Calculated properties

HfFe4Zn (F-43m, #216) / r2SCAN meta-GGA / magnetic moment on the hafnium atom -0.51 μ_B / magnetic moment on the iron atom 2.49 μ_B / magnetic moment on the zinc atom -0.11 μ_B
HgCdS2 (Pna21, #33), Va_S, at (0.08, 0.62, 0.63), Wyckoff 4a / r²SCAN+rVV10 with HSE06 band edges (remark: further charges may be stable) / ε(2+/0) − Ev 0.68 eV / Ec − ε(2+/0) 0.64 eV
BaNi3FeO8 (C2/m, #12), absolute temperature 300 K / r²SCAN+U / percentage ratio of third-order to harmonic forces under classical thermal sampling 14 / four-phonon scattering as a percentage of all scattering of heat-carrying phonons 5 / percentage of lattice thermal conductivity from wave-like tunnelling 2
C14H14CoN8O2 (P21/c, #14) / r²SCAN+rVV10 shifted to the HSE06 gap / n at 589 nm along the indicatrix axis 39° from the crystallographic c axis 1.63 / principal refractive index at 589 nm (35° from a) 1.99 / refractive index at 589 nm for light polarized along b 2.12
Co7Ge3 (C2/m, #12), (3 1 0) face / r2SCAN meta-GGA / surface energy σ 1.61 J m-2
Sr2Nb2O7 (Cmcm, #63) / r2SCAN meta-GGA / electron density-of-states effective mass 0.89 m_0 / effective conduction band density of states (300 K) 2.1e+19 cm⁻³ / splitting between the lowest and second-lowest conduction bands 0.27 eV / hole effective mass mh* 3.5 m_0 / valence band DOS mass 8.4 m_0 / NV (300 K) 6.1e+20 cm⁻³
NaCuTe (P4/nmm, #129), electrons as charge carriers / r²SCAN + spin-orbit coupling / maximum power factor divided by relaxation time at 300 K with a Seebeck coefficient magnitude of at least 100 μV/K 1.5 ×10¹⁰ W/(m K² s)
CaClI (C2/m), -3% uniaxial strain along [001] / rVV10 / lowest ω_opt(Γ) (< 0 if imaginary) 42.19 cm⁻¹